Simulation summary

[r2SCAN+U] Ba3Cr2WO9 (P63/mmc): Ba RMS displacement per axis at 298 K = 0.075 Å, Cr RMS displacement per axis at 298 K = 0.057 Å, W RMS displacement per axis at 298 K = 0.050 Å, O RMS displacement per axis at 298 K = 0.078 Å
[LDA] rhombohedral NaNSe₃ (R-3c, #167) (remark: doubtful: it includes the strain energy of another functional's geometry): formation energy per atom = 0.2 eV/atom
[r2SCAN] triclinic MnPd₄Au₂ (P1, #1): volume per atom = 16 Å³/atom
[r2SCAN+rVV10] C18H18N2 (P-1): B/G = 2.61, longitudinal speed of sound = 3.83 km s⁻¹, S-wave velocity V_S = 1.93 km s⁻¹, average elastic wave velocity v_m = 2.16 km s⁻¹, characteristic Debye temperature Θ = 309 K, minimum phonon thermal conductivity = 0.99 W m-1 K-1
[HSE06 + spin-orbit coupling] tetragonal Ba₃BN₃ (P4/mmm, #123), hole transport: (PF/τ)_max (300 K, abs(S) ≥ 100 μV/K) = 14 ×10¹⁰ W/(m K² s)
[PBEsol + spin-orbit coupling] tetragonal Mg₄IrCu (I422, #97): relative increase in electrical resistivity with temperature at 300 K = 0.36 % per K, specific electrical resistance at 77 K = 3.4 μΩ cm, 300 K resistivity of a 8 nm line along the most conductive of the three axes = 58 μΩ cm, current-weighted electron mean free path at 300 K = 19 nm, Drude lifetime τ_D at T = 300 K = 39 fs, Wiedemann–Franz electronic thermal conductivity at 300 K = 35 W m-1 K-1
[HSEsol] rhombohedral Ge₄S₂SeTe (R3m, #160), (11-20) slab, 5.9 Å film: CBM depth below vacuum = 4.1 eV
[HSE06] rhombohedral Cu₃Co₃Te₈ (R-3m, #166): calculated E_g (with SOC) = 0.00 eV
[a dielectric-dependent hybrid + spin-orbit coupling] junction between potassium tantalate and calcium titanate, strained to SrTiO₃ (001): valence band offset of KTaO₃ with respect to CaTiO₃ = -0.247 eV, calculated energy gap of KTaO₃ = 3.854 eV, calculated energy gap of CaTiO₃ = 3.834 eV
[r2SCAN] cubic Li₂PdIn (F-43m, #216): compression modulus = 66 GPa
[r2SCAN] orthorhombic Mg₂Ir₂Ge (Immm, #71): principal component of the electric field gradient at the magnesium site = -1.36 ×10²¹ V/m², EFG asymmetry (Mg) = 0.79, magnitude of C_Q(Mg) = 6.53 MHz, frequency of the uppermost Mg NQR line = 1.79 MHz, principal component of the electric field gradient at the germanium site = 23.3 ×10²¹ V/m², EFG asymmetry (Ge) = 0.49
[r2SCAN] hexagonal Ba₂Ge₅Si₃O₁₈ (P-6, #174): Ba 5p orbital occupancy per atom = 5.9, band center ε_5p − E_VBM of occupied Ba states = -10.37 eV, Ge 4s orbital occupancy per atom = 0.5, band center ε_4s − E_VBM of occupied Ge states = -7.75 eV, Ge 4p orbital occupancy per atom = 1.0, band center ε_4p − E_VBM of occupied Ge states = -4.53 eV